DFT results

cubic AlCr$_{5}$Se$_{8}$(111) surface in F$\bar{4}$3m, top layer half a plane of Cr, then Al and, on the other side, top layer half a plane of Cr, then Cr and 4 Se by r²SCAN -> mean E$_{surf}$ 0.65 J/m², tensile surface stress averaged over both faces and all in-plane directions 0.5 N/m
hexagonal Cu$_{4}$Hf$_{3}$Si$_{2}$(11$\bar{2}$1) surface in P$\bar{6}$2m, top layer 2 Si, then 2 Hf and, on the other side, top layer 2 Cu, then Hf by r²SCAN -> mean E$_{surf}$ 2.06 J/m², tensile surface stress averaged over both faces and all in-plane directions 1.7 N/m
rhombohedral Ba$_{3}$O$_{9}$Rh$_{2}$Ru(10$\bar{1}$1) surface in R3m, top layer BaO, then Ba, O, 2 O and Rh and, on the other side, top layer Ba, then O, 2 O and Ru by r²SCAN -> mean E$_{surf}$ 0.85 J/m², tensile surface stress averaged over both faces and all in-plane directions 0.5 N/m
BaPt3Au2 in P6/mmm, (11-21) surface, ending in Pt over BaPt2Au2 and, on the other side, ending in BaPt2Au2 over Pt by r²SCAN -> mean E$_{surf}$ 1.23 J/m², tensile surface stress averaged over both faces and all in-plane directions 1.8 N/m
langasite-type Ga$_{5}$La$_{3}$O$_{14}$Sn(11$\bar{2}$1) surface, top layer 2 O, then O, GaO (out of GaO$_{2}$) and GaO and, on the other side, top layer O (out of GaO$_{2}$), then O by r²SCAN -> mean E$_{surf}$ 1.09 J/m², tensile surface stress averaged over both faces and all in-plane directions 1.5 N/m
orthorhombic Ga$_{4}$Sr$_{3}$(011) surface in Immm, top layer Sr, then Sr and Ga and, on the other side, top layer Sr, then Ga by r²SCAN -> mean E$_{surf}$ 0.82 J/m², tensile surface stress averaged over both faces and all in-plane directions 0.1 N/m
rhombohedral ordered SnTe$_{0.5}$Se$_{0.5}$(10$\bar{1}$1) surface in R3m, top layer half a plane of Se, then Te and, on the other side, top layer half a plane of Se, then Sn by r2SCAN+rVV10 -> mean E$_{surf}$ 0.43 J/m², tensile surface stress averaged over both faces and all in-plane directions 0.9 N/m
orthorhombic N$_{4}$Ta$_{2}$Y(001) surface in Cmcm, top layer N, then Ta and, on the other side, top layer YN, then N by r²SCAN -> mean E$_{surf}$ 1.87 J/m², tensile surface stress averaged over both faces and all in-plane directions -2.1 N/m
monoclinic Ba$_{2}$Ir$_{3}$O$_{10}$(20$\bar{1}$) surface in C2/m, top layer Ba$_{2}$O$_{4}$, then O and, on the other side, top layer O, then Ir by r²SCAN -> mean E$_{surf}$ 1.14 J/m², tensile surface stress averaged over both faces and all in-plane directions -1.0 N/m
La3Ga5HfO14 in P321, (11-21) surface, ending in 2 O over O, GaO (out of GaO2) and GaO and, on the other side, ending in O (out of GaO2) over O by r²SCAN -> mean E$_{surf}$ 1.09 J/m², tensile surface stress averaged over both faces and all in-plane directions 1.4 N/m
MgCdGe2As4 in I-4, (001) surface, ending in half a plane of As over CdGe and, on the other side, ending in half a plane of As over MgGe by r2SCAN+rVV10 -> mean E$_{surf}$ 0.87 J/m², tensile surface stress averaged over both faces and all in-plane directions 1.1 N/m
rhombohedral O$_{3}$TiV(10$\bar{1}$1) surface in R3c, top layer half a plane of O, then V, O and Ti and, on the other side, top layer half a plane of O, then O and Ti by r2SCAN+U -> mean E$_{surf}$ 1.97 J/m², tensile surface stress averaged over both faces and all in-plane directions -0.8 N/m
rhombohedral Ba$_{3}$In$_{4}$O$_{9}$(02$\bar{2}$7) surface in R32, top layer Ba$_{2}$In$_{2}$O$_{4}$ (out of Ba$_{3}$In$_{4}$O$_{7}$), then O and, on the other side, top layer BaIn$_{2}$O$_{3}$ (out of Ba$_{3}$In$_{4}$O$_{7}$), then O by r²SCAN -> mean E$_{surf}$ 0.90 J/m², energy of occupied surface states above the valence band maximum 0.20 eV, depth of empty surface states below the conduction band minimum 0.20 eV, tensile surface stress averaged over both faces and all in-plane directions 0.9 N/m
orthorhombic Al$_{2}$Ba$_{3}$SiSn(011) surface in Imm2, top layer Ba, then Ba and Si and, on the other side, top layer Ba, then Sn by r²SCAN -> mean E$_{surf}$ 0.77 J/m², tensile surface stress averaged over both faces and all in-plane directions 0.6 N/m
hexagonal GeMnNb(0001) surface in P$\bar{6}$2m, top layer Nb$_{3}$Ge, then Mn$_{3}$Ge$_{2}$ and, on the other side, top layer Mn$_{3}$Ge$_{2}$, then Nb$_{3}$Ge by r²SCAN -> mean E$_{surf}$ 2.21 J/m², tensile surface stress averaged over both faces and all in-plane directions 1.4 N/m
tetragonal CuSb$_{2}$Ti$_{5}$(110) surface in I4/mcm, top layer Ti$_{2}$Sb$_{2}$, then 2 Ti and, on the other side, top layer 2 Ti, then Sb by r²SCAN -> mean E$_{surf}$ 1.54 J/m², tensile surface stress averaged over both faces and all in-plane directions 1.3 N/m
hexagonal AgGdGe(10$\bar{1}$0) surface in P$\bar{6}$2m, top layer half a plane of Ag, then Ge and, on the other side, top layer half a plane of Ag, then AgGdGe by r²SCAN -> mean E$_{surf}$ 1.38 J/m², tensile surface stress averaged over both faces and all in-plane directions 0.6 N/m
YMg10Ag2 in Fmmm, (011) surface, ending in half a plane of Mg over Mg and Mg2Ag2 and, on the other side, ending in half a plane of Mg over YMg4 by r²SCAN -> mean E$_{surf}$ 0.90 J/m², tensile surface stress averaged over both faces and all in-plane directions 0.6 N/m
inverse Heusler CoFe$_{2}$Si(111) surface, top layer Fe, then Si and, on the other side, top layer Fe, then Co by r²SCAN -> mean E$_{surf}$ 2.56 J/m², tensile surface stress averaged over both faces and all in-plane directions 1.4 N/m
MnC2O4·2H2O(20-1) surface in No. 15, top layer 2 H, then O and, on the other side, top layer MnC2O4, then 2 H by r2SCAN+U+rVV10 -> mean E$_{surf}$ 0.35 J/m², tensile surface stress averaged over both faces and all in-plane directions 0.6 N/m
hexagonal BaTiS3 in P63/mmc, (30-31) surface, ending in BaS2 (out of BaS3) over Ti and, on the other side, ending in BaS3 over Ti, S (out of BaS3) and Ti by r²SCAN -> mean E$_{surf}$ 0.38 J/m², tensile surface stress averaged over both faces and all in-plane directions 0.6 N/m
tetragonal CoFeSn$_{4}$(110) surface in I422, top layer 2 Sn, then Sn and FeCo and, on the other side, top layer Sn, then FeCo by r²SCAN -> mean E$_{surf}$ 0.65 J/m², tensile surface stress averaged over both faces and all in-plane directions 1.7 N/m
Heusler CuRh$_{2}$Sn(100) surface, top layer 2 Rh, then CuSn and, on the other side, top layer CuSn, then 2 Rh by r²SCAN -> mean E$_{surf}$ 2.26 J/m², tensile surface stress averaged over both faces and all in-plane directions 1.3 N/m
hexagonal FeTe$_{2}$Zr$_{6}$(11$\bar{2}$0) surface in P$\bar{6}$2m, top layer Zr, then 2 Zr and, on the other side, top layer Zr, then 2 Zr and FeTe$_{2}$ by r²SCAN -> mean E$_{surf}$ 1.32 J/m², tensile surface stress averaged over both faces and all in-plane directions 0.2 N/m
tetragonal GaPt$_{2}$SbTi$_{2}$(001) surface in I$\bar{4}$2d, top layer Ti$_{2}$GaSb, then 2 Pt and, on the other side, top layer 2 Pt, then Ti$_{2}$GaSb by r²SCAN -> mean E$_{surf}$ 2.11 J/m², tensile surface stress averaged over both faces and all in-plane directions 2.0 N/m
cubic InNi$_{2}$Ti(111) surface in Fm$\bar{3}$m, top layer half a plane of Ni, then Ti and, on the other side, top layer half a plane of Ni, then In by r²SCAN -> mean E$_{surf}$ 1.97 J/m², tensile surface stress averaged over both faces and all in-plane directions 2.3 N/m
tetragonal Fe$_{3}$MnSi$_{8}$(100) surface in P4/mmm, top layer MnFe$_{3}$, then 8 Si and, on the other side, top layer 8 Si, then MnFe$_{3}$ by r²SCAN -> mean E$_{surf}$ 2.24 J/m², tensile surface stress averaged over both faces and all in-plane directions 1.0 N/m
monoclinic Ca$_{2}$MgMoO$_{6}$(001) surface in P2$_{1}$/c, top layer Ca$_{2}$O$_{2}$, then 2 O and, on the other side, top layer 2 O, then MgMo by r²SCAN -> mean E$_{surf}$ 1.27 J/m², energy of occupied surface states above the valence band maximum 0.78 eV, tensile surface stress averaged over both faces and all in-plane directions 1.0 N/m
triclinic La$_{5}$Mo$_{2}$O$_{12}$(010) surface in P1, top layer O (out of 4 O), then LaMo$_{2}$O$_{4}$ and, on the other side, top layer 3 O (out of 4 O), then 2 La by r2SCAN+U -> mean E$_{surf}$ 1.14 J/m², tensile surface stress averaged over both faces and all in-plane directions 1.0 N/m
orthorhombic Bi$_{2}$La$_{5}$Si$_{2}$(110) surface in Cmce, top layer La, then La and Si and, on the other side, top layer La, then Si by r2SCAN+rVV10 -> mean E$_{surf}$ 1.03 J/m², tensile surface stress averaged over both faces and all in-plane directions 1.1 N/m
orthorhombic Ba$_{5}$F$_{2}$N$_{4}$Zr(100) surface in Amm2, top layer Ba$_{2}$N, then ZrN$_{2}$ and, on the other side, top layer BaF$_{2}$, then Ba$_{2}$N by r²SCAN (remark: The ionisation energy lies outside the usual range, so it may be wrong) -> mean E$_{surf}$ 0.52 J/m², depth of empty surface states below the conduction band minimum 0.64 eV, tensile surface stress averaged over both faces and all in-plane directions 0.6 N/m
LaMnCoGe2 in I-4m2, (001) surface, ending in Ge over MnCo and, on the other side, ending in La over Ge by r²SCAN -> mean E$_{surf}$ 1.38 J/m², tensile surface stress averaged over both faces and all in-plane directions 0.3 N/m